Calculated properties

1. CsKTl2Cl4 (P2/m): r2SCAN+rVV10 energy above hull (E<sub>hull</sub>) 49 meV/atom, E<sub>coh</sub> 3.17 eV per atom, crystal density 4.39 g/cm3, formation enthalpy with spin-orbit coupling -1.671 eV per atom
2. tetragonal FeTl<sub>3</sub>Cl<sub>5</sub> (I422): r2SCAN+U+rVV10 energy above hull (E<sub>hull</sub>) 27 meV/atom, crystal density 5.69 g/cm3, formation enthalpy with spin-orbit coupling -1.110 eV per atom
3. monoclinic Mn<sub>2</sub>PbI<sub>8</sub> (C2/m): r2SCAN+U+rVV10 energy above hull (E<sub>hull</sub>) 127 meV/atom, crystal density 4.50 g/cm3, formation enthalpy with spin-orbit coupling -0.503 eV per atom
4. trigonal CuLi<sub>2</sub>K<sub>3</sub>F<sub>8</sub> (P-3m1): r2SCAN energy above hull (E<sub>hull</sub>) 74 meV/atom, E<sub>coh</sub> 3.86 eV per atom, crystal density 2.94 g/cm3
5. monoclinic Ni<sub>2</sub>CaO<sub>4</sub> (P2/c): r2SCAN+U energy above hull (E<sub>hull</sub>) 7 meV/atom, crystal density 4.71 g/cm3
6. monoclinic C<sub>4</sub>H<sub>2</sub>CsN<sub>3</sub>O<sub>4</sub> (P2<sub>1</sub>/c): r2SCAN+rVV10 energy above hull (E<sub>hull</sub>) 174 meV/atom, E<sub>coh</sub> 5.19 eV per atom, crystal density 2.83 g/cm3
7. rhombohedral Tl<sub>2</sub>LiCsCl<sub>8</sub> (R32): r2SCAN+rVV10 energy above hull (E<sub>hull</sub>) 65 meV/atom, E<sub>coh</sub> 2.81 eV per atom, crystal density 4.01 g/cm3, formation enthalpy with spin-orbit coupling -1.338 eV per atom
8. NaLiGa2Cl8 (I-4m2): r2SCAN+rVV10 energy above hull (E<sub>hull</sub>) 60 meV/atom, E<sub>coh</sub> 3.23 eV per atom, crystal density 2.48 g/cm3
9. CsNaO (P4/nmm): r2SCAN+rVV10 energy above hull (E<sub>hull</sub>) 0.0 meV/atom, E<sub>coh</sub> 2.88 eV per atom, crystal density 4.65 g/cm3
10. cubic antiperovskite Ca<sub>3</sub>AsN: r2SCAN energy above hull (E<sub>hull</sub>) 6 meV/atom, E<sub>coh</sub> 4.07 eV per atom, crystal density 3.26 g/cm3
11. monoclinic C<sub>16</sub>H<sub>17</sub>BrO<sub>4</sub> (P2<sub>1</sub>): r2SCAN+rVV10 energy above hull (E<sub>hull</sub>) 208 meV/atom, E<sub>coh</sub> 4.86 eV per atom, crystal density 1.54 g/cm3
12. cubic AgBa<sub>2</sub>Sb (Fm-3m): r2SCAN+rVV10 energy above hull (E<sub>hull</sub>) 48 meV/atom, E<sub>coh</sub> 3.47 eV per atom, crystal density 5.95 g/cm3, formation enthalpy with spin-orbit coupling -0.861 eV per atom
13. monoclinic SnAg<sub>2</sub>SrSe<sub>2</sub>S<sub>2</sub> (C2): r2SCAN+rVV10 energy above hull (E<sub>hull</sub>) 27 meV/atom, E<sub>coh</sub> 3.75 eV per atom, crystal density 5.37 g/cm3, formation enthalpy with spin-orbit coupling -0.831 eV per atom
14. monoclinic InPbNaCl<sub>4</sub> (P2<sub>1</sub>/m): r2SCAN+rVV10 energy above hull (E<sub>hull</sub>) 120 meV/atom, E<sub>coh</sub> 3.14 eV per atom, crystal density 4.03 g/cm3, formation enthalpy with spin-orbit coupling -1.362 eV per atom
15. tetragonal NbCrGaO<sub>6</sub> (P4<sub>2</sub>nm): r2SCAN energy above hull (E<sub>hull</sub>) 70 meV/atom, E<sub>coh</sub> 5.68 eV per atom, crystal density 5.53 g/cm3
16. triclinic MoO<sub>3</sub> (P-1): r2SCAN energy above hull (E<sub>hull</sub>) 0.0 meV/atom, E<sub>coh</sub> 5.61 eV per atom, crystal density 4.47 g/cm3 [experiment: MoO3 (orthorhombic, Pnma): density 4.69 g/cm³; MoO3 (rhombic, Pnma): cohesive energy 5.5367 eV per atom (0 K)]
17. KCuPuSe3 (Cmcm): r2SCAN+rVV10 energy above hull (E<sub>hull</sub>) 0.0 meV/atom, E<sub>coh</sub> 4.16 eV per atom, crystal density 6.25 g/cm3, formation enthalpy with spin-orbit coupling -1.353 eV per atom
18. RbTmSeS (R3m): r2SCAN+rVV10 (remark: 4f levels left out) energy above hull (E<sub>hull</sub>) 5 meV/atom, crystal density 5.50 g/cm3
19. C28H30MnN6O8S2 (P-1): r2SCAN+rVV10 energy above hull (E<sub>hull</sub>) 219 meV/atom, E<sub>coh</sub> 4.89 eV per atom, crystal density 1.53 g/cm3
20. monoclinic AgTeO<sub>2</sub>F (P2<sub>1</sub>/m): r2SCAN+rVV10 energy above hull (E<sub>hull</sub>) 134 meV/atom, E<sub>coh</sub> 3.50 eV per atom, crystal density 6.09 g/cm3, formation enthalpy with spin-orbit coupling -1.039 eV per atom
21. cubic ZrBaS<sub>3</sub> (Pm-3m): r2SCAN+rVV10 energy above hull (E<sub>hull</sub>) 36 meV/atom, E<sub>coh</sub> 5.61 eV per atom, crystal density 4.28 g/cm3
22. trigonal UMgRbBr<sub>6</sub> (P-31c): r2SCAN+U energy above hull (E<sub>hull</sub>) 33 meV/atom, crystal density 3.97 g/cm3
23. monoclinic RhNaSi<sub>2</sub>O<sub>6</sub> (C2/c): r2SCAN energy above hull (E<sub>hull</sub>) 11 meV/atom, E<sub>coh</sub> 5.64 eV per atom, crystal density 4.30 g/cm3
24. K2CeCoO4 (I-4): r2SCAN+U energy above hull (E<sub>hull</sub>) 130 meV/atom, crystal density 4.08 g/cm3
25. trigonal HfRbCsCl<sub>6</sub> (P-31c): r2SCAN+rVV10 energy above hull (E<sub>hull</sub>) 93 meV/atom, E<sub>coh</sub> 4.09 eV per atom, crystal density 3.19 g/cm3, formation enthalpy with spin-orbit coupling -2.293 eV per atom
26. monoclinic Ba<sub>3</sub>SiBr<sub>2</sub> (C2/m): r2SCAN+rVV10 energy above hull (E<sub>hull</sub>) 0.0 meV/atom, E<sub>coh</sub> 3.94 eV per atom, crystal density 4.26 g/cm3
27. monoclinic CaAsO<sub>2</sub>Br (P2<sub>1</sub>/m): r2SCAN energy above hull (E<sub>hull</sub>) 29 meV/atom, E<sub>coh</sub> 4.44 eV per atom, crystal density 3.98 g/cm3
28. monoclinic CoP<sub>4</sub>O<sub>11</sub> (P2<sub>1</sub>/c): r2SCAN+U energy above hull (E<sub>hull</sub>) 0.0 meV/atom, crystal density 2.84 g/cm3
29. monoclinic MoBiO<sub>4</sub>Br (C2/m): r2SCAN energy above hull (E<sub>hull</sub>) 12 meV/atom, E<sub>coh</sub> 4.65 eV per atom, crystal density 5.49 g/cm3, formation enthalpy with spin-orbit coupling -1.630 eV per atom
30. NaLaGa4S8 (Fddd): r2SCAN energy above hull (E<sub>hull</sub>) 0.0 meV/atom, E<sub>coh</sub> 4.11 eV per atom, crystal density 3.63 g/cm3
31. monoclinic KDy(C<sub>2</sub>O<sub>4</sub>)(SO<sub>4</sub>)·H<sub>2</sub>O (P2<sub>1</sub>/c): r2SCAN+rVV10 (remark: 4f levels left out) energy above hull (E<sub>hull</sub>) 14 meV/atom, crystal density 3.68 g/cm3
32. cubic AmCeRa<sub>2</sub>O<sub>6</sub> (Fm-3m): r2SCAN energy above hull (E<sub>hull</sub>) 16 meV/atom, E<sub>coh</sub> 5.80 eV per atom, crystal density 8.76 g/cm3, formation enthalpy with spin-orbit coupling -3.224 eV per atom